{"formula": "TiTaMoCo", "sg": "Imm2", "xc": "r2SCAN+rVV10", "unit cell volume [Å³]": 121.5, "number of atoms in the cell": 8}
{"formula": "Pd₃AgBi", "sg": "P2₁/m", "xc": "DFT (PBEsol)", "unit cell volume [Å³]": 168.4, "number of atoms in the cell": 10}
{"formula": "Cs₂YScSe₄", "sg": "P-3m1", "xc": "PET-MAD-S 1.6 (machine-learned potential)", "unit cell volume [Å³]": 247.3, "number of formula units Z": 1}
{"formula": "LaAl2Ge2", "sg": "P-3m1", "xc": "r2SCAN meta-GGA", "unit cell volume [Å³]": 112.4, "number of atoms in the cell": 5}
{"formula": "silver pertechnetate (AgTcO₄)", "sg": "I4₁/amd", "xc": "r2SCAN meta-GGA", "unit cell volume [Å³]": 369.4, "number of formula units Z": 4, "volume per atom [Å³]": 15.39}
{"formula": "rock-salt YTe", "sg": "Fm-3m", "xc": "DFT-LDA", "unit cell volume (Z = 4) [Å³]": 218.0}
{"formula": "Lu₂Sn", "sg": "P6₃/mmc", "xc": "r2SCAN+SOC", "unit cell volume [Å³]": 151.6, "number of atoms in the cell": 6}
{"formula": "Cu₂GaBS₄", "sg": "Ama2", "xc": "r2SCAN meta-GGA", "unit cell volume [Å³]": 523.1, "number of atoms in the cell": 32, "volume per atom [Å³]": 16.35}